First-principles data

In2AsSb [P-4m2, No. 115]
functional: vdW-DF-cx
unit cell volume: 128.5 Å³
number of formula units Z: 1

Cd3Mg2Te5 [R3m, No. 160]
functional: r²SCAN
cell volume V (hexagonal axes): 1039 Å³
number of formula units Z: 3

cadmium chloride (CdCl2) [R-3m, No. 166]
functional: PBEsol+D3(BJ)
volume of the conventional unit cell (hexagonal axes): 208.4 Å³
number of formula units Z: 3

ZnY3C [Pm-3m]
functional: GGA-PBEsol
volume of the conventional unit cell: 112.2 Å³
number of atoms in the cell: 5

CaSrBa2 [Cmmm, No. 65]
functional: r²SCAN
unit-cell volume (8 atoms): 451.4 Å³

TlCaCsF4 [I4mm, No. 107]
functional: GGA-PBEsol
volume of the unit cell: 279.7 Å³
number of atoms in the cell: 14

Lu2MgS4 [Fd-3m]
functional: r²SCAN
unit cell volume (56 atoms): 1313 Å³

MnTb2S4 [Cmc21, No. 36]
functional: GGA-PBE
volume of the conventional unit cell: 606.5 Å³
number of formula units Z: 4

Ga3AlCa6As8 [P1, No. 1]
functional: GGA-PBEsol
volume of the unit cell (18 atoms): 425.7 Å³

ZnCd2S2Te [I-4m2, No. 119]
functional: GGA-PBEsol
cell volume (12 atoms): 306.6 Å³

Fe5NbTi2B2 [P4/mbm, No. 127]
functional: r²SCAN
unit-cell volume: 218.2 Å³
number of atoms in the cell: 20

Lu2Mo2O7 [I41/a]
functional: r2SCAN+U
unit cell volume (44 atoms): 530.6 Å³
volume per atom: 12.06 Å³